DFT results

G0W0 from r2SCAN gives tetragonal As1 Bi1 Sb2 (P4mm) a G0W0 quasiparticle lifetime of electrons 2 eV above the Fermi level of 15.8 fs, an inelastic mean free path of electrons at 2 eV from one-shot GW of 19.0 nm, an inelastic mean free path of electrons at 5 eV from one-shot GW of 2.1 nm, an inelastic lifetime τ of 2 eV holes in the G0W0 approximation of 13.9 fs and a hole λ_inel (2 eV, G₀W₀) of 12.4 nm.
G0W0 from r2SCAN gives tetragonal B2 V3 (P4/mbm) a G0W0 quasiparticle lifetime of electrons 2 eV above the Fermi level of 10.7 fs, an inelastic mean free path of electrons at 2 eV from one-shot GW of 2.6 nm, an inelastic mean free path of electrons at 5 eV from one-shot GW of 0.6 nm, an inelastic lifetime τ of 2 eV holes in the G0W0 approximation of 7.0 fs and a hole λ_inel (2 eV, G₀W₀) of 1.6 nm.
G0W0 from r2SCAN gives rhombohedral Al2 Ga1 Zn1 (R3m) a G0W0 quasiparticle lifetime of electrons 2 eV above the Fermi level of 14.0 fs, an inelastic mean free path of electrons at 2 eV from one-shot GW of 21.9 nm, an inelastic mean free path of electrons at 5 eV from one-shot GW of 4.5 nm, an inelastic lifetime τ of 2 eV holes in the G0W0 approximation of 11.1 fs and a hole λ_inel (2 eV, G₀W₀) of 15.3 nm.